Simulation summary

crystal & space group & case & theory & remark & result \\
\hline
MnCo2Ga4 & R-3m & - & r2SCAN, harmonic & - & upper-to-lower edge frequency ratio of the lowest phonon band gap (r2SCAN, 1 if no gap) 1; zero-point energy (r2SCAN) 33.7 meV atom⁻¹; S$_{vib}$(298 K, r2SCAN) 217.7 J/(mol K) \\
SrNiZnGe2 & I-4m2 & - & r2SCAN & - & energy above the convex hull 36 meV atom⁻¹; cohesive energy of the solid 3.58 eV/atom; electronic density of states at the Fermi level N(E$_{F}$) 0.39 per eV per atom; bare Sommerfeld coefficient 4.65 mJ/(mol K²); D$_{calc}$ 6.39 g/cc \\
AuPdNi & Cmcm & - & r2SCAN & - & energy above the convex hull 77 meV atom⁻¹; cohesive energy of the solid 4.06 eV/atom; electronic density of states at the Fermi level N(E$_{F}$) 0.53 per eV per atom; bare Sommerfeld coefficient 3.78 mJ/(mol K²); D$_{calc}$ 13.71 g/cc; SOC-corrected formation energy 0.000 eV/atom \\
DyCo2Ge2 & I4/mmm & - & r2SCAN & - & S$_{vib}$ at 50 K 14.5 J/(mol K); S$_{vib}$ at 100 K 50.5 J/(mol K); S$_{vib}$ at 200 K 114.0 J/(mol K); S$_{vib}$ at 298 K 158.5 J/(mol K); S$_{vib}$ at 600 K 242.0 J/(mol K); S$_{vib}$ at 1000 K 305.0 J/(mol K) \\
LaRhPdAs2 & P4/nmm & - & r2SCAN & - & energy above the convex hull 0.0 meV atom⁻¹; cohesive energy of the solid 4.92 eV/atom; electronic density of states at the Fermi level N(E$_{F}$) 0.39 per eV per atom; bare Sommerfeld coefficient 4.65 mJ/(mol K²); D$_{calc}$ 8.65 g/cc \\
a-Ag$_{0.11}$Se$_{0.6}$S$_{0.29}$ & - & - & r2SCAN+rVV10 & a learned potential made the glass & S$_{vib}$(300 K) 5.00 k_B per atom; energy of zero-point motion 28.1 meV atom⁻¹ \\
PtMn$_{3}$ & Pm$\bar{3}$m & - & PBEsol+DMFT & - & Sommerfeld coefficient γ 54.04 mJ/(mol K²) \\
AlCr$_{3}$Ta$_{2}$ & R$\bar{3}$m & - & r2SCAN & - & energy above the convex hull 75 meV atom⁻¹; cohesive energy of the solid 5.07 eV/atom; electronic density of states at the Fermi level N(E$_{F}$) 0.56 per eV per atom; bare Sommerfeld coefficient 7.92 mJ/(mol K²); D$_{calc}$ 10.78 g/cc; SOC-corrected formation energy -0.079 eV/atom \\
Co$_{6}$Y$_{12}$La & Im$\bar{3}$ & - & r2SCAN & - & energy above the convex hull 77 meV atom⁻¹; cohesive energy of the solid 4.30 eV/atom; electronic density of states at the Fermi level N(E$_{F}$) 0.89 per eV per atom; bare Sommerfeld coefficient 39.9 mJ/(mol K²); D$_{calc}$ 5.32 g/cc \\
WMo2Ni & R-3m & - & PBEsol+DMFT & - & Sommerfeld coefficient γ 9.852 mJ/(mol K²) \\
LuCaS$_{2}$ & P4/mmm & - & PET-OMAD-S (machine-learned potential) & - & entropy at 298.15 K 128.12 J/(mol K) \\
MoSi & P4/nmm & - & PBEsol+DMFT & - & Sommerfeld coefficient γ 1.532 mJ/(mol K²) \\
MoTaN(010) surface & Cm & slab thickness = 4.4 Å & PBEsol+DMFT & - & Sommerfeld coefficient γ 3.657 mJ/(mol K²) \\
scheelite-type calcium selenate (CaSeO4) & - & - & r2SCAN+rVV10, harmonic, at constant volume & - & harmonic heat capacity at 298 K by r2SCAN 108.6 J/(mol K) \\
Ag$_{2}$Co$_{5}$Ir & Amm2 & [001] axis strained uniaxially by +1% & PBEsol+DMFT & - & Sommerfeld coefficient γ 280.72 mJ/(mol K²) \\
Ag$_{3}$FeTi$_{8}$ & P4/mmm & - & r2SCAN & - & energy above the convex hull 11 meV atom⁻¹; cohesive energy of the solid 4.29 eV/atom; electronic density of states at the Fermi level N(E$_{F}$) 0.52 per eV per atom; bare Sommerfeld coefficient 14.6 mJ/(mol K²); D$_{calc}$ 6.46 g/cc \\
a-B$_{0.37}$Si$_{0.32}$Y$_{0.31}$O$_{1.66}$ & - & - & r2SCAN+rVV10 & a learned potential made the glass & S$_{vib}$(300 K) 1.86 k_B per atom; energy of zero-point motion 100 meV atom⁻¹ \\
Cu6Al5 & Cmmm & - & r2SCAN, harmonic & - & upper-to-lower edge frequency ratio of the lowest phonon band gap (r2SCAN, 1 if no gap) 1.2; zero-point energy (r2SCAN) 37.2 meV atom⁻¹; S$_{vib}$(298 K, r2SCAN) 338 J/(mol K) \\
Hf2TcIr & Fm-3m & - & r2SCAN & - & energy above the convex hull 0.0 meV atom⁻¹; cohesive energy of the solid 7.45 eV/atom; electronic density of states at the Fermi level N(E$_{F}$) 0.15 per eV per atom; bare Sommerfeld coefficient 1.40 mJ/(mol K²); D$_{calc}$ 15.66 g/cc; SOC-corrected formation energy -0.938 eV/atom \\
Rh$_{3}$Co$_{3}$Mo$_{2}$ & Pm & - & PBEsol+DMFT & - & Sommerfeld coefficient γ 29.504 mJ/(mol K²) \\
amorphous Ta65Al27Zr8 oxide & - & - & r2SCAN+rVV10 & a learned potential made the glass & S$_{vib}$(300 K) 2.27 k_B per atom; energy of zero-point motion 76.0 meV atom⁻¹ \\
AgRhMg & P3m1 & - & r2SCAN & - & energy above the convex hull 111 meV atom⁻¹; cohesive energy of the solid 3.54 eV/atom; electronic density of states at the Fermi level N(E$_{F}$) 0.44 per eV per atom; bare Sommerfeld coefficient 3.09 mJ/(mol K²); D$_{calc}$ 8.29 g/cc \\
AuMnLaGe$_{2}$ & I$\bar{4}$m2 & - & r2SCAN & - & energy above the convex hull 0.0 meV atom⁻¹; cohesive energy of the solid 4.33 eV/atom; electronic density of states at the Fermi level N(E$_{F}$) 0.36 per eV per atom; bare Sommerfeld coefficient 4.20 mJ/(mol K²); D$_{calc}$ 8.77 g/cc; SOC-corrected formation energy -0.674 eV/atom \\
Sr2ZnGa5 & Cmcm & - & r2SCAN & - & energy above the convex hull 71 meV atom⁻¹; cohesive energy of the solid 2.84 eV/atom; electronic density of states at the Fermi level N(E$_{F}$) 0.29 per eV per atom; bare Sommerfeld coefficient 5.36 mJ/(mol K²); D$_{calc}$ 5.39 g/cc \\
GaAg$_{4}$ & Fdd2 & - & r2SCAN & - & energy above the convex hull 31 meV atom⁻¹; cohesive energy of the solid 2.85 eV/atom; electronic density of states at the Fermi level N(E$_{F}$) 0.25 per eV per atom; bare Sommerfeld coefficient 2.90 mJ/(mol K²); D$_{calc}$ 9.72 g/cc \\
Mn$_{2}$CoAc$_{3}$O$_{9}$ & P$\bar{3}$m1 & - & r2SCAN+U & - & energy above the convex hull 18 meV atom⁻¹; electronic density of states at the Fermi level N(E$_{F}$) 0.10 per eV per atom; bare Sommerfeld coefficient 3.6 mJ/(mol K²); D$_{calc}$ 8.91 g/cc; SOC-corrected formation energy -2.883 eV/atom \\
AuSn$_{4}$ co-doped with Pt (2 of 4 Au sites) and In (6 of 16 Sn sites) & - & - & r2SCAN & - & volume change relative to the constituent elements -2.35 %; ΔH$_{f}$ -0.231 eV/atom; formation energy relative to competing phases 0.034 eV/atom \\
Co$_{5}$Ir$_{2}$Pt$_{3}$ & P3m1 & under biaxial strain of +2.25% in the (0001) plane & PBEsol+DMFT & - & Sommerfeld coefficient γ 178.5 mJ/(mol K²) \\
Ru$_{3}$Co$_{3}$Ta$_{2}$ & Pmmm & - & r2SCAN & - & energy above the convex hull 101 meV atom⁻¹; cohesive energy of the solid 6.28 eV/atom; electronic density of states at the Fermi level N(E$_{F}$) 0.83 per eV per atom; bare Sommerfeld coefficient 15.68 mJ/(mol K²); D$_{calc}$ 12.97 g/cc; SOC-corrected formation energy -0.156 eV/atom \\
InCd$_{2}$AgS$_{4}$ & Cm & - & r2SCAN+rVV10 & - & heat capacity at constant volume (50 K) 73.6 J/(mol K); heat capacity at constant volume (100 K) 121.6 J/(mol K); heat capacity at constant volume (200 K) 169.6 J/(mol K); heat capacity at constant volume (298 K) 184.8 J/(mol K); heat capacity at constant volume (600 K) 196.0 J/(mol K); heat capacity at constant volume (1000 K) 198.4 J/(mol K) \\
In2Ta3S6 & R32 & - & r2SCAN & - & energy above the convex hull 0.0 meV atom⁻¹; cohesive energy of the solid 5.29 eV/atom; electronic density of states at the Fermi level N(E$_{F}$) 0.24 per eV per atom; bare Sommerfeld coefficient 6.3 mJ/(mol K²); D$_{calc}$ 6.49 g/cc; SOC-corrected formation energy -1.065 eV/atom \\
Ag$_{2}$Ba$_{2}$SbP & P$\bar{6}$m2 & - & r2SCAN+rVV10 & - & S$_{vib}$ at 50 K 48.0 J/(mol K); S$_{vib}$ at 100 K 118.2 J/(mol K); S$_{vib}$ at 200 K 210.6 J/(mol K); S$_{vib}$ at 298 K 267.6 J/(mol K); S$_{vib}$ at 600 K 370.8 J/(mol K); S$_{vib}$ at 1000 K 447.0 J/(mol K) \\